Compound & Method & Remark & Result \\
\hline
Si$_{0.39}$B$_{0.26}$Zn$_{0.23}$Na$_{0.12}$O$_{1.46}$ glass & r²SCAN with HSE06's shift & a learned potential made the glass & calculated Tauc gap 5.025 eV; refractive index at 633 nm 1.544 \\
Ge$_{31}$Se$_{53}$Te$_{16}$ glass & r²SCAN with HSE06's shift & a learned potential made the glass; this method failed a lab check: Tauc gap, between like materials & calculated Tauc gap 1.139 eV \\
Hf$_{0.84}$Si$_{0.1}$La$_{0.06}$O$_{1.97}$ glass & r²SCAN with HSE06's shift & a learned potential made the glass & calculated Tauc gap 5.502 eV; refractive index at 633 nm 2.043 \\